formula & symmetry & functional & result \\
\hline
Mn2Fe5Ni & P4mm & MACE-MPA-0 (machine-learned potential) & shear modulus (Hill average) 66.43 GPa; Young's modulus (Hill average) 170.3 GPa; elastic constant C11 173.2 GPa; elastic constant C12 100.4 GPa; elastic constant C13 115.4 GPa; elastic constant C33 160.7 GPa \\
Cs2FeVS4 & Fddd & r2SCAN+rVV10 shifted to the HSE06 gap & refractive index at 589 nm (along a) 2.78; refractive index at 589 nm (along b) 2.15; refractive index at 589 nm (along c) 2.11 \\